Computed values

the V-W-Ru compound V5WRu4 (P4/mmm, no. 123) was studied in r2SCAN meta-GGA, where its unit-cell volume equals 136.2 Å³, its number of atoms in the cell equals 10 and its volume per atom equals 13.62 Å³.

potassium copper selenide (KCu2Se2) (I4/mmm, no. 139) was studied in PET-OMAD-S (machine-learned potential), where its volume of the conventional unit cell equals 206.4 Å³ and its number of atoms in the cell equals 10.

SrCaO2 (Pnma) was studied in r²SCAN+D3(BJ)-ATM, where its unit-cell volume equals 250.1 Å³ and its number of formula units Z equals 4.

K2La4O4Te3 (I4/mmm, no. 139) was studied in r2SCAN meta-GGA, where its unit-cell volume equals 651.0 Å³ and its number of formula units Z equals 2.

Within TPSS, BeGeSb2 (I-42d) is found to have a conventional cell volume (Z = 4) of 413.3 Å³.

platinum lead phosphide (Pt5PbP) (P4/mmm, no. 123) was studied in r2SCAN meta-GGA, where its volume of the unit cell (Z = 1) equals 115.2 Å³ and its volume per atom equals 16.46 Å³.

Within GGA-PBEsol, HfNb3O6 (R-3) is found to have a unit cell volume (hexagonal axes) of 822.1 Å³, a number of formula units Z of 6 and a volume per atom of 13.70 Å³.

Within DFT-LDA, AlGaNP (P1, no. 1) is found to have a volume of the unit cell of 178.8 Å³ and a number of formula units Z of 3.